Simulation summary

According to AMSET without the carriers' screening of phonons (r²SCAN's bands fitted to HSE06's, with spin-orbit coupling), CuZn2AlTe4 [I-42m, tetragonal] has a relative contribution of polar optical phonons to hole scattering in the pure crystal at 900 K of 92 %, a ratio of the maximum p-type power factor along the best axis to the worst-axis power factor at the same carrier concentration (AMSET, 900 K) of 1.1, an AMSET best-axis power factor S²σ at optimal hole doping at 900 K of 23.5 μW/(cm K²), a σ (p = 10¹⁹ cm⁻³, 900 K, AMSET) of 40 S/cm and an AMSET-calculated mobility at 900 K for a hole concentration of 10¹⁹ cm⁻³ of 25 cm² V⁻¹ s⁻¹.